Calculated properties

* Co3Pt2Al, (110) film, about 8 Å thick ({110} on the underlying tetragonal axes), with Cu for the outermost Al: BLYP net magnetic moment μ 0.88 μB/atom
* Na2NiGaF7 in Imma: r²SCAN+U net magnetic moment μ 0.00 μB/atom
* NdCuSn3 in I4mm: HSE06 (remark: not the ground state) net magnetic moment μ 0.65 μB/atom
* W7S30 in P1: HSE06+D3 net magnetic moment μ 0.00 μB/atom
* ScHfInN in P63mc: PBEsol net magnetic moment μ 0.00 μB/atom
* chalcopyrite Ga2AsP: r²SCAN net magnetic moment μ 0.00 μB/atom
* CoMn in Pm-3m: vdW-DF net magnetic moment μ 2.03 μB/atom
* barium rhodate in P63/mmc: r²SCAN net magnetic moment μ 0.10 μB/atom
* Sc2Zr9TiB24 in P6/mmm: r²SCAN net magnetic moment μ 0.00 μB/atom
* BaCrS3 in P63/mmc: r²SCAN net magnetic moment μ 0.41 μB/atom
* Ba5ZrNb3O13 in I4mm: r²SCAN net magnetic moment μ 0.00 μB/atom
* Bi16Mg7InO48 in Fmmm: r²SCANh net magnetic moment μ 0.00 μB/atom